First-principles data

[r2SCAN] CaLaNS (R3m), at 600 K: third-order force as a percentage of the second-order force for classical thermal displacements = 21, percent of heat-carrying phonon scattering due to four-phonon processes = 16, 100 × κC/(κP + κC) = 9
[r2SCAN] Sc2Zr2Ag (#139): real part of the dielectric constant at a wavelength of 633 nm = -6.8, imaginary part of the dielectric function at 633 nm = 15
[r2SCAN] BaAg3Au2 (#191): VLT (10 nm film) = 45 %, hyperbolic bandwidth = 0.00 eV, mean imaginary dielectric constant ε₂ due to interband transitions at wavelengths of 800 to 2500 nm = 19
[r2SCAN] perovskite-type TmRh3B (remark: metallic, and in good metals electrons carry most of the heat): bulk-to-shear modulus ratio = 2.06, P-wave velocity VP = 5.40 km/s, transverse wave speed cT = 2.93 km/s, mean sound velocity vm = 3.27 km/s, Debye characteristic temperature = 402 K, minimum lattice contribution to the thermal conductivity = 1.1 W/mK
[MACE-MPA-0 (machine-learned potential)] Co2Zn2AlSn (#38) (remark: without LO-TO splitting): highest Γ-point phonon frequency = 318 1/cm
[r2SCAN+U+rVV10] C2H10CrN2O4 (#19): total magnetic moment per atom = 0.00 μB per atom
[r2SCAN] chantalite (CaAl2SiO4(OH)4), at 300 K: isochoric volumetric heat capacity = 2.72 MJ/(m³ K)
[r2SCAN] W3Mo5 (#38): calculated bandgap = 0.00 eV